Computed values

Rh2Y6N in P21/c, #14 / r²SCAN / energy above the hull (EAH) 34 meV/atom / cohesive energy 5.35 eV per atom / N(EF) 0.79 per eV per atom / γ_band 16.74 mJ/(mol K²) / density ρ 5.88 g/cm³
GaCo5 in Cmmm, #65 / r²SCAN / energy above the hull (EAH) 20 meV/atom / cohesive energy 4.46 eV per atom / N(EF) 0.96 per eV per atom / γ_band 13.56 mJ/(mol K²) / density ρ 8.89 g/cm³
In3TiHf2 in Cmmm, #65 / r²SCAN / energy above the hull (EAH) 0.0 meV/atom / cohesive energy 4.36 eV per atom / N(EF) 0.51 per eV per atom / γ_band 7.26 mJ/(mol K²) / density ρ 10.03 g/cm³ / E_form (SOC) -0.266 eV per atom
YLa3O6 in Ia-3, #206 / r²SCAN / V(300 K) 17.68 Å^3/atom / ρ(300 K) 5.65 g/cm³ / static bulk modulus B0 123 GPa / bulk modulus (0 K) 120 GPa / bulk modulus (300 K) 118 GPa / isobaric heat capacity at room temperature 216 J/(mol K)
Bi2PtFeZr2 in I-42d, #122 / r²SCAN / vibrational entropy S_vib at T = 50 K 24.6 J/(mol K) / vibrational entropy S_vib at T = 100 K 78.0 J/(mol K) / vibrational entropy S_vib at T = 200 K 162.0 J/(mol K) / vibrational entropy S_vib at T = 298 K 217.8 J/(mol K) / vibrational entropy S_vib at T = 600 K 319.2 J/(mol K) / vibrational entropy S_vib at T = 1000 K 395.4 J/(mol K)
RhAl in R-3m / PET-OMAD-S (machine-learned potential) / mean linear thermal expansivity at room temperature 9.523 ppm/°C / mean Gruneisen parameter ⟨γ⟩ (300 K) 1.920 / isobaric heat capacity at room temperature 45.40 J/(mol K) / S at 298.15 K 51.30 J/(mol K)
Ag5Pd6Nb in Cmmm, #65 / r²SCAN / energy above the hull (EAH) 54 meV/atom / cohesive energy 3.94 eV per atom / N(EF) 0.31 per eV per atom / γ_band 8.6 mJ/(mol K²) / density ρ 10.99 g/cm³
Ru2YCaSi2 in P4mm, #99 / PBEsol+DMFT / Sommerfeld constant 8.730 mJ/(mol K²)
La3Pt3Bi4 in I-43d / r2SCAN+rVV10 / CV,m at 50 K 157 J/(mol K) / CV,m at 100 K 219 J/(mol K) / CV,m at 200 K 241 J/(mol K) / CV,m at 298 K 246 J/(mol K) / CV,m at 600 K 248 J/(mol K) / CV,m at 1000 K 249 J/(mol K)
Co2La2Te in P63/mmc, #194 / r²SCAN / energy above the hull (EAH) 60 meV/atom / cohesive energy 4.62 eV per atom / N(EF) 0.40 per eV per atom / γ_band 4.75 mJ/(mol K²) / density ρ 6.77 g/cm³ / E_form (SOC) -0.702 eV per atom
molybdenum diselenide (MoSe2) in P21/m, #11 / PBEsol+DMFT / Sommerfeld constant 1.224 mJ/(mol K²)
ordered Sn0.25Si0.75O2 in C2/m, #12 / r²SCAN / lowest Γ-point phonon frequency excluding acoustic modes (imaginary reported as negative) 183.8 cm-1 / mean linear thermal expansivity at room temperature 4.414 ppm/°C / mean Gruneisen parameter ⟨γ⟩ (300 K) 1.270 / isobaric heat capacity at room temperature 45.90 J/(mol K) / S at 298.15 K 31.59 J/(mol K)
In3Pd12Y in P4/mmm, #123 / r²SCAN / energy above the hull (EAH) 23 meV/atom / cohesive energy 4.36 eV per atom / N(EF) 0.66 per eV per atom / γ_band 24.8 mJ/(mol K²) / density ρ 10.89 g/cm³
InPt9Cr2 in P4/mmm, #123 / r²SCAN / energy above the hull (EAH) 0.0 meV/atom / cohesive energy 5.41 eV per atom / N(EF) 0.92 per eV per atom / γ_band 26.2 mJ/(mol K²) / density ρ 17.88 g/cm³ / E_form (SOC) -0.347 eV per atom
C54 titanium disilicide (TiSi2) in Fddd, #70 / r2SCAN, harmonic / upper-to-lower edge frequency ratio of the lowest phonon band gap (r2SCAN, 1 if no gap) 1 / r2SCAN-calculated energy of zero-point motion 52.3 meV/atom / harmonic vibrational entropy at 298 K from r2SCAN 61.2 J/(mol K); vs observed: standard entropy 61.086 J/(mol K) (298 K)
Sn7Y2La in Cmmm, #65 / r²SCAN / energy above the hull (EAH) 33 meV/atom / cohesive energy 4.07 eV per atom / N(EF) 0.38 per eV per atom / γ_band 8.9 mJ/(mol K²) / density ρ 7.08 g/cm³ / E_form (SOC) -0.576 eV per atom
Sc3GeN2 in P-3m1, #164 / r2SCAN, harmonic, at constant volume / harmonic heat capacity CV at 298 K (r2SCAN) 121.2 J/(mol K)
SnAlZnSc in Pmmm, #47 / r²SCAN / energy above the hull (EAH) 58 meV/atom / cohesive energy 3.45 eV per atom / N(EF) 0.39 per eV per atom / γ_band 3.64 mJ/(mol K²) / density ρ 5.72 g/cm³ / E_form (SOC) -0.361 eV per atom
Sc4Ir2Cu in R-3m / r²SCAN / energy above the hull (EAH) 4 meV/atom / cohesive energy 5.68 eV per atom / N(EF) 0.62 per eV per atom / γ_band 10.22 mJ/(mol K²) / density ρ 7.99 g/cm³ / E_form (SOC) -0.779 eV per atom
Pt4LaSi12 in Im-3, #204 / r²SCAN / energy above the hull (EAH) 45 meV/atom / cohesive energy 5.33 eV per atom / N(EF) 0.56 per eV per atom / γ_band 22.6 mJ/(mol K²) / density ρ 7.10 g/cm³ / E_form (SOC) -0.470 eV per atom
CuCo3(110) surface in P4/mmm, #123, 3.5 Å film / PBEsol+DMFT / Sommerfeld constant 138.60 mJ/(mol K²)
Sn3Ni4La2Sb in P-4m2, #115 / r²SCAN / energy above the hull (EAH) 55 meV/atom / cohesive energy 4.47 eV per atom / N(EF) 0.58 per eV per atom / γ_band 13.7 mJ/(mol K²) / density ρ 8.09 g/cm³ / E_form (SOC) -0.594 eV per atom
SiB2S3 in Im-3, #204 / a learned potential, quasi-harmonic to first order, at constant pressure, without any electrons' part, on a structure that the potential relaxed and DFT didn't / constant-pressure heat capacity at room temperature from a machine-learning potential 103.8 J/(mol K)
Sn11Y5 in Immm, #71 / r²SCAN / energy above the hull (EAH) 10 meV/atom / cohesive energy 4.12 eV per atom / N(EF) 0.40 per eV per atom / γ_band 15.2 mJ/(mol K²) / density ρ 6.95 g/cm³ / E_form (SOC) -0.590 eV per atom
calcium selenate (CaSeO4) in Cmce, #64 / r²SCAN / CV,m at 50 K 20.4 J/(mol K) / CV,m at 100 K 52.8 J/(mol K) / CV,m at 200 K 90.6 J/(mol K) / CV,m at 298 K 110.4 J/(mol K) / CV,m at 600 K 135.6 J/(mol K) / CV,m at 1000 K 144.0 J/(mol K)
AlCuNiTi(110) surface in F-43m, #216, 4.2 Å film / PBEsol+DMFT / Sommerfeld constant 5.816 mJ/(mol K²)
Ni2SrSi2N(100) surface in I4/mmm, #139, 7.6 Å film / PBEsol+DMFT (remark: doubtful: the k-mesh, or the interpolation on it, may be too coarse) / Sommerfeld constant 8.178 mJ/(mol K²)
Cu2Rh7Sr3 in R-3m, #166, at 10 GPa / PBEsol+DMFT / Sommerfeld constant 32.26 mJ/(mol K²)
GaFeMnNb in P-43m, #215, on the lattice of VMnFeGa / PBEsol+DMFT (remark: doubtful: a control may not isolate what it is meant to, or may not be quite as described) / Sommerfeld constant 23.216 mJ/(mol K²)
α-AuTi / r²SCAN / lowest Γ-point phonon frequency excluding acoustic modes (imaginary reported as negative) 100.4 cm-1 / mean linear thermal expansivity at room temperature 9.855 ppm/°C / mean Gruneisen parameter ⟨γ⟩ (300 K) 1.963 / isobaric heat capacity at room temperature 48.50 J/(mol K) / S at 298.15 K 71.12 J/(mol K)
Ca2OSe in Pmmn, #59 / PET-MAD, harmonic, on a structure that the potential relaxed and DFT didn't / upper edge divided by lower edge of the lowest-frequency gap in the phonon spectrum computed with a machine-learning force field (1 without a gap) 1 / MLIP zero-point energy E_ZPE 41.1 meV/atom / vibrational contribution to the entropy at T = 298 K (ML potential) 113.6 J/(mol K)
AlZrRu2 in P4/mmm, #123 / r²SCAN / energy above the hull (EAH) 2 meV/atom / cohesive energy 6.21 eV per atom / N(EF) 0.51 per eV per atom / γ_band 4.80 mJ/(mol K²) / density ρ 8.70 g/cm³